DFT results

formula	symmetry	method	result
Pr2Ni2Sn	Immm	r²SCAN	total DOS at the Fermi energy calculated with SOC 0.67 per eV per atom
triclinic KSbSe2	P-1	HSE06+D3	calculated energy band gap 1.96 eV
orthorhombic Y4Ni3Ge8	Pmm2	r²SCAN	plasma frequency 4.03 eV; rms band velocity at the Fermi level 5.63 ×10⁵ m/s; λ × ρ_0 18.4 ×10⁻¹⁶ Ω m²; minimum plasma frequency 2.14 eV; plasma frequency along the direction where it is highest 4.88 eV; ρλ product along the best axis 12.6 ×10⁻¹⁶ Ω m²
orthorhombic La3NiZn3	Cmcm	r²SCAN	average formation energy E_f for a vacancy set 1.09 eV